Calculated properties

With vdW-DF, we obtain for rhombohedral Ba3 Ni1 O4 (R-3c) (biaxially strained by +1% in the (0001) plane, cell otherwise fixed) a net spin moment of 0.2 μ_B/atom. With HSE, we obtain for hexagonal O7 P2 Sn1 (P63/m) a net spin moment of 0.0 μ_B/atom. With HSE, we obtain for the (110) face of tetragonal Cr1 N3 Ti1 Zr1 (I4mm) (slab thickness = 8.7 Å) a net spin moment of 0.4 μ_B/atom. With r2SCAN+rVV10, we obtain for monoclinic ordered Ba0.5Sr1.5Cu (C2/m) a net spin moment of 0.0 μ_B/atom. With r²SCAN, we obtain for Ba4Sr3Ca4 (C2/m) a net spin moment of 0.0 μ_B/atom. Calculations on tetragonal Cd1 F6 Na1 Zn1 (P42nm) with r²SCAN yield a net spin moment of 0.1 μ_B/atom. With r2SCAN+rVV10, we obtain for Sr3AlO (Pm-3m) a net spin moment of 0.0 μ_B/atom. Calculations on TlCeMo2O8 (P-3m1) with r2SCAN+U yield a net spin moment of 0.1 μ_B/atom. Calculations on AgRhF7 (Pnma) with r²SCAN yield a net spin moment of 0.0 μ_B/atom. Calculations on cubic Cr2 In1 Te4 (Fd-3m) with r²SCAN yield a net spin moment of 1.0 μ_B/atom. Calculations on Ca8PbBi5 (I-4) with r2SCAN+rVV10 yield a net spin moment of 0.0 μ_B/atom. With r2SCAN+U, we obtain for monoclinic Ba1 Cu14 O8 (C2/c) a net spin moment of 0.0 μ_B/atom. With r2SCAN+rVV10, we obtain for CuSn2Sb3 (R3m) a net spin moment of 0.0 μ_B/atom. With PBEsol+SOC, we obtain for L12 Fe3Pt (Pm-3m) a net spin moment of 2.1 μ_B/atom. Experimentally, Fe3Pt (Pm-3m) has a saturation moment per atom of 2.24 μB (Cu3Au type, 0 K, ordered state). With r2SCAN+rVV10, we obtain for triclinic Au3 B1 S3 (P-1) a net spin moment of 0.0 μ_B/atom. With r2SCAN+rVV10, we obtain for K3NaU2S6 (C2/m) a net spin moment of 0.3 μ_B/atom.